DFT results

With SevenNet-l3i5 (machine-learned potential), we obtain for Y2TiAlO6 [P4/mmm] a conventional cell volume of 110.1 Å³ and a number of formula units Z of 1.
Calculations on chalcopyrite copper gallium selenide with PBEsol yield a unit cell volume of 347.4 Å³ and a number of formula units Z of 4.
With r2SCAN+rVV10, we obtain for Ba5CuAs3 [P63/mcm] a conventional cell volume (Z = 2) of 606.6 Å³.
Calculations on BaCu2MnCl8 [C2/m] with r2SCAN+U+rVV10 yield a unit cell volume (24 atoms) of 609.6 Å³ and a volume per atom of 25.40 Å³.
Calculations on ScFe [R-3m] with r2SCAN yield a unit cell volume (hexagonal axes) of 3562 Å³ and a number of atoms in the cell of 210.
With r2SCAN+rVV10, we obtain for sulvanite-type copper tantalum selenide [P-43m] a cell volume V of 177.0 Å³ and a number of atoms in the cell of 8.
With r2SCAN, we obtain for Y5Ag4Au [P4/mmm] a unit cell volume of 236.7 Å³, a number of atoms in the cell of 10 and a volume per atom of 23.67 Å³.
Calculations on La4Ga2O [I4/mmm] with r2SCAN yield a unit cell volume (Z = 2) of 389.5 Å³.
With r2SCAN, we obtain for Ti2GeSi3 [C2] a unit-cell volume (12 atoms) of 173.2 Å³ and a volume per atom of 14.43 Å³.
With r2SCAN+rVV10, we obtain for Cu2CdGeTe4 [I-42m] a unit cell volume of 450.9 Å³ and a number of atoms in the cell of 16.
Calculations on (H2SO4)2(N3S4)(HSO4) [P1] with r2SCAN+D4 yield a volume of the unit cell of 397.7 Å³ and a number of atoms in the cell of 27.
With PBE, we obtain for NbW2Si6 [C2/m] a conventional cell volume (Z = 2) of 252.7 Å³ and a volume per atom of 14.04 Å³.